r2SCAN+D3(BJ) predicts that tetraarsenic trisulfide in R3̄m, No. 166 has a volume of the unit cell (hexagonal axes) of 881.9 Å³, a number of atoms in the cell of 42 and a volume per atom of 21.00 Å³.
r2SCAN meta-GGA gives PbGe₁₁Si₂ in R3m, No. 160 a unit cell volume (hexagonal axes, Z = 3) of 990.0 Å³.
optB88-vdW gives SnC in R3m a unit-cell volume (hexagonal axes, 12 atoms) of 221.1 Å³.
r2SCAN meta-GGA gives CoFeSe₄ in P2₁/c, No. 14 a unit cell volume (12 atoms) of 198.5 Å³.
DFT-LDA predicts that Ta₂VN₃ in P6₃/mmc, No. 194 has a volume of the unit cell of 116.8 Å³ and a number of formula units Z of 2.
PET-OMAD-S (machine-learned potential) gives Ti₂SiGe₃ in C2, No. 5 a unit cell volume of 180.6 Å³, a number of formula units Z of 2 and a volume per atom of 15.05 Å³.
r2SCAN+U+rVV10 predicts that Sr₃Co₂O₅Br₂ in Ccce, No. 68 has a volume of the unit cell of 790.1 Å³ and a number of formula units Z of 4.
r2SCAN meta-GGA gives IrPt2Al2 in I4/mmm a cell volume V (10 atoms) of 141.6 Å³.
PET-MAD-S 1.6 (machine-learned potential) gives Ti₄Sb₄TeSe₃ in C2, No. 5 a unit cell volume (24 atoms) of 526.1 Å³.
r2SCAN+U predicts that TiVO₄ in C2, No. 5 has a volume of the unit cell of 540.0 Å³, a number of formula units Z of 8 and a volume per atom of 11.25 Å³.
r2SCAN+U gives Mn2GeO4 in Pbam a unit-cell volume of 144.5 Å³ and a number of formula units Z of 2.
r2SCAN meta-GGA predicts that TiW₃ in Immm, No. 71 has a cell volume V (8 atoms) of 126.7 Å³ and a volume per atom of 15.84 Å³.
r2SCAN meta-GGA gives ordered CuSe₀.₅S₀.₅ in P4/nmm, No. 129 a unit-cell volume (8 atoms) of 149.2 Å³.
DFT-LDA predicts that RbIrS2 in R3m has a volume of the unit cell (hexagonal axes) of 240.4 Å³, a number of formula units Z of 3 and a volume per atom of 20.03 Å³.
r2SCAN meta-GGA predicts that ErGa in Cmcm, No. 63 has a unit-cell volume (8 atoms) of 183.1 Å³ and a volume per atom of 22.89 Å³.
DFT (PBEsol) predicts that HfZn in Pm3̄m, No. 221 has a unit cell volume of 34.54 Å³, a number of formula units Z of 1 and a volume per atom of 17.27 Å³.